DFT results

formula & symmetry & functional & result \\
\hline
orthorhombic Li$_{2}$PdCl$_{5}$ & Cmcm & r2SCAN+rVV10 & plasma frequency ω$_{p}$ 2.53 eV; r.m.s. Fermi speed 8.57 ×10⁵ m/s; electrical resistivity times electron MFP 65.8 ×10⁻¹⁶ Ω m²; smallest intraband plasma frequency 0.13 eV; max. plasma freq. 4.36 eV; resistivity × MFP along the best axis 22.1 ×10⁻¹⁶ Ω m² \\
tetragonal FeCo$_{5}$ & P4/mmm & r2SCAN & plasma frequency ω$_{p}$ 7.18 eV; r.m.s. Fermi speed 5.95 ×10⁵ m/s; electrical resistivity times electron MFP 7.32 ×10⁻¹⁶ Ω m²; smallest intraband plasma frequency 6.72 eV; max. plasma freq. 7.40 eV; resistivity × MFP along the best axis 6.40 ×10⁻¹⁶ Ω m² \\
tetragonal Sr$_{2}$Pd$_{4}$BiSb$_{3}$ & P-4m2 & r2SCAN & plasma frequency ω$_{p}$ 3.77 eV; r.m.s. Fermi speed 5.88 ×10⁵ m/s; electrical resistivity times electron MFP 21.6 ×10⁻¹⁶ Ω m²; smallest intraband plasma frequency 2.50 eV; max. plasma freq. 4.27 eV; resistivity × MFP along the best axis 17.2 ×10⁻¹⁶ Ω m² \\
β-LiSn & I4$_{1}$/amd & r2SCAN & plasma frequency ω$_{p}$ 4.81 eV; r.m.s. Fermi speed 9.03 ×10⁵ m/s; electrical resistivity times electron MFP 20.1 ×10⁻¹⁶ Ω m²; smallest intraband plasma frequency 4.78 eV; max. plasma freq. 4.83 eV; resistivity × MFP along the best axis 19.9 ×10⁻¹⁶ Ω m² \\
rhombohedral Zn$_{7}$Al$_{6}$ & R-3m & r2SCAN & plasma frequency ω$_{p}$ 8.38 eV; r.m.s. Fermi speed 11.7 ×10⁵ m/s; electrical resistivity times electron MFP 8.70 ×10⁻¹⁶ Ω m²; smallest intraband plasma frequency 8.35 eV; max. plasma freq. 8.44 eV; resistivity × MFP along the best axis 8.67 ×10⁻¹⁶ Ω m² \\
Sr3Al3Si2 & Cmcm & r2SCAN & plasma frequency ω$_{p}$ 2.34 eV; r.m.s. Fermi speed 3.87 ×10⁵ m/s; electrical resistivity times electron MFP 40.2 ×10⁻¹⁶ Ω m²; smallest intraband plasma frequency 1.16 eV; max. plasma freq. 3.33 eV; resistivity × MFP along the best axis 21.3 ×10⁻¹⁶ Ω m² \\
FeCo6Si3 & P21/m & r2SCAN & plasma frequency ω$_{p}$ 3.87 eV; r.m.s. Fermi speed 5.34 ×10⁵ m/s; electrical resistivity times electron MFP 20.2 ×10⁻¹⁶ Ω m²; smallest intraband plasma frequency 3.29 eV; max. plasma freq. 4.36 eV; resistivity × MFP along the best axis 16.0 ×10⁻¹⁶ Ω m² \\
orthorhombic Y$_{3}$MgAg$_{3}$In$_{2}$ & Amm2 & r2SCAN & plasma frequency ω$_{p}$ 3.67 eV; r.m.s. Fermi speed 4.34 ×10⁵ m/s; electrical resistivity times electron MFP 17.4 ×10⁻¹⁶ Ω m²; smallest intraband plasma frequency 2.73 eV; max. plasma freq. 5.05 eV; resistivity × MFP along the best axis 9.74 ×10⁻¹⁶ Ω m² \\
cubic Ba$_{2}$AgSn & Fm-3m & r2SCAN & plasma frequency ω$_{p}$ 3.51 eV; r.m.s. Fermi speed 4.35 ×10⁵ m/s; electrical resistivity times electron MFP 22.2 ×10⁻¹⁶ Ω m² \\
cubic Cu$_{3}$Bi & Pm-3m & r2SCAN & plasma frequency ω$_{p}$ 7.90 eV; r.m.s. Fermi speed 11.7 ×10⁵ m/s; electrical resistivity times electron MFP 9.33 ×10⁻¹⁶ Ω m² \\
Pd5AuBi & P4/mmm & r2SCAN & plasma frequency ω$_{p}$ 5.37 eV; r.m.s. Fermi speed 5.93 ×10⁵ m/s; electrical resistivity times electron MFP 11.7 ×10⁻¹⁶ Ω m²; smallest intraband plasma frequency 5.06 eV; max. plasma freq. 5.95 eV; resistivity × MFP along the best axis 10.1 ×10⁻¹⁶ Ω m² \\
cubic TaNiCuAl & F-43m & r2SCAN & plasma frequency ω$_{p}$ 4.80 eV; r.m.s. Fermi speed 5.26 ×10⁵ m/s; electrical resistivity times electron MFP 11.6 ×10⁻¹⁶ Ω m² \\
cubic LaMgIr$_{4}$ & F-43m & r2SCAN & plasma frequency ω$_{p}$ 3.17 eV; r.m.s. Fermi speed 2.50 ×10⁵ m/s; electrical resistivity times electron MFP 13.3 ×10⁻¹⁶ Ω m² \\
TiCo5Ga2 & I4/mmm & r2SCAN & plasma frequency ω$_{p}$ 4.24 eV; r.m.s. Fermi speed 4.79 ×10⁵ m/s; electrical resistivity times electron MFP 15.6 ×10⁻¹⁶ Ω m²; smallest intraband plasma frequency 2.77 eV; max. plasma freq. 4.81 eV; resistivity × MFP along the best axis 12.4 ×10⁻¹⁶ Ω m² \\
cubic MgMnRuGa & F-43m & r2SCAN & plasma frequency ω$_{p}$ 4.34 eV; r.m.s. Fermi speed 6.09 ×10⁵ m/s; electrical resistivity times electron MFP 16.2 ×10⁻¹⁶ Ω m² \\
Mg4NiBi2 & I4/mcm & r2SCAN & plasma frequency ω$_{p}$ 3.35 eV; r.m.s. Fermi speed 4.58 ×10⁵ m/s; electrical resistivity times electron MFP 23.2 ×10⁻¹⁶ Ω m²; smallest intraband plasma frequency 3.22 eV; max. plasma freq. 3.41 eV; resistivity × MFP along the best axis 22.5 ×10⁻¹⁶ Ω m² \\
tetragonal Ti$_{4}$NiAl$_{11}$ & P4mm & r2SCAN & plasma frequency ω$_{p}$ 2.52 eV; r.m.s. Fermi speed 3.46 ×10⁵ m/s; electrical resistivity times electron MFP 28.6 ×10⁻¹⁶ Ω m²; smallest intraband plasma frequency 1.00 eV; max. plasma freq. 3.00 eV; resistivity × MFP along the best axis 20.3 ×10⁻¹⁶ Ω m² \\
tetragonal HfNb$_{2}$Al$_{2}$ & P4/mbm & r2SCAN & plasma frequency ω$_{p}$ 4.07 eV; r.m.s. Fermi speed 4.49 ×10⁵ m/s; electrical resistivity times electron MFP 13.8 ×10⁻¹⁶ Ω m²; smallest intraband plasma frequency 2.48 eV; max. plasma freq. 6.12 eV; resistivity × MFP along the best axis 6.32 ×10⁻¹⁶ Ω m² \\
orthorhombic ZrTa$_{3}$ & Cmmm & r2SCAN & plasma frequency ω$_{p}$ 6.39 eV; r.m.s. Fermi speed 4.66 ×10⁵ m/s; electrical resistivity times electron MFP 6.06 ×10⁻¹⁶ Ω m²; smallest intraband plasma frequency 5.28 eV; max. plasma freq. 7.65 eV; resistivity × MFP along the best axis 4.21 ×10⁻¹⁶ Ω m² \\
tetragonal Sc$_{3}$Ag$_{4}$ & I4/mmm & r2SCAN & plasma frequency ω$_{p}$ 3.32 eV; r.m.s. Fermi speed 4.53 ×10⁵ m/s; electrical resistivity times electron MFP 21.5 ×10⁻¹⁶ Ω m²; smallest intraband plasma frequency 2.15 eV; max. plasma freq. 3.77 eV; resistivity × MFP along the best axis 16.9 ×10⁻¹⁶ Ω m² \\
orthorhombic CoFeS$_{3}$ & Cmc2$_{1}$ & r2SCAN & plasma frequency ω$_{p}$ 1.57 eV; r.m.s. Fermi speed 2.26 ×10⁵ m/s; electrical resistivity times electron MFP 49.4 ×10⁻¹⁶ Ω m²; smallest intraband plasma frequency 0.42 eV; max. plasma freq. 2.15 eV; resistivity × MFP along the best axis 29.7 ×10⁻¹⁶ Ω m² \\
SrZrBi & P4/nmm & r2SCAN+rVV10 & plasma frequency ω$_{p}$ 1.97 eV; r.m.s. Fermi speed 3.58 ×10⁵ m/s; electrical resistivity times electron MFP 49.7 ×10⁻¹⁶ Ω m²; smallest intraband plasma frequency 0.44 eV; max. plasma freq. 2.40 eV; resistivity × MFP along the best axis 33.9 ×10⁻¹⁶ Ω m² \\
tetragonal Pd$_{12}$In$_{3}$Bi & P4/mmm & r2SCAN & plasma frequency ω$_{p}$ 3.52 eV; r.m.s. Fermi speed 3.42 ×10⁵ m/s; electrical resistivity times electron MFP 16.7 ×10⁻¹⁶ Ω m²; smallest intraband plasma frequency 2.97 eV; max. plasma freq. 3.76 eV; resistivity × MFP along the best axis 15.4 ×10⁻¹⁶ Ω m² \\